Simulation summary

At the r2SCAN meta-GGA level, monoclinic Cs4HgGa2GeTe8 (Cc, no. 9) shows a cell volume of 2655 Å³, a number of formula units Z of 4 and a volume per atom of 41.49 Å³.
According to r2SCAN+rVV10, PtSe2 (R-3m) has a unit cell volume (hexagonal axes, 9 atoms) of 203.8 Å³ and a volume per atom of 22.65 Å³.
At the r2SCAN meta-GGA level, cubic MnFePdGa (F-43m, no. 216) (remark: doubtful) shows a volume of the unit cell of 218.6 Å³ and a number of formula units Z of 4.
At the r2SCAN meta-GGA level, rhombohedral Y2Pt3Cu (R-3m, no. 166) shows a unit cell volume (hexagonal axes, 18 atoms) of 324.9 Å³.
At the r2SCAN+SOC level, SrIn5 (P6/mmm) shows a volume of the unit cell (6 atoms) of 166.2 Å³.
At the HISS+SOC level, monoclinic Mg2ScPd2 (C2/m, no. 12) (remark: doubtful: it relaxed to a cell whose proportions differ from the given one's by over 8%) shows a cell volume V (Z = 2) of 177.4 Å³.
At the DFT (PBEsol) level, tetragonal Ag2BrCl (P4/mmm, no. 123) shows a cell volume of 86.22 Å³, a number of formula units Z of 1 and a volume per atom of 21.55 Å³.
At the r2SCAN meta-GGA level, triclinic AgMnInTe3 (P1, no. 1) shows a unit cell volume of 199.1 Å³, a number of atoms in the cell of 6 and a volume per atom of 33.18 Å³.
At the r2SCAN meta-GGA level, orthorhombic Na3Ba2CaP2Sb (Amm2, no. 38) shows a cell volume V (Z = 2) of 512.8 Å³.
At the r2SCAN meta-GGA level, cubic LiH (Fm-3m, no. 225) shows a conventional cell volume of 64.56 Å³ and a number of atoms in the cell of 8.
According to r2SCAN meta-GGA, VIr2Pd (Ama2) has a cell volume (Z = 4) of 222.6 Å³.
At the r2SCAN meta-GGA level, tetragonal V4Al3 (I4/mmm, no. 139) shows a unit-cell volume of 198.6 Å³ and a number of formula units Z of 2.
According to HSE06 hybrid DFT, L12 CrPd3 (Pm-3m) (remark: doubtful) has a cell volume V of 59.86 Å³ and a number of formula units Z of 1.
According to DFT (PBEsol), hexagonal BaInSn4 (P6/mmm, no. 191) has a unit cell volume of 174.5 Å³ and a number of atoms in the cell of 6.
According to r2SCAN meta-GGA, YAgSTe (C2/m) has a unit cell volume (16 atoms) of 412.1 Å³.
According to r2SCAN+rVV10, rhombohedral LuInSe2 (R-3m, no. 166) has a unit cell volume (hexagonal axes) of 322.8 Å³ and a number of atoms in the cell of 12.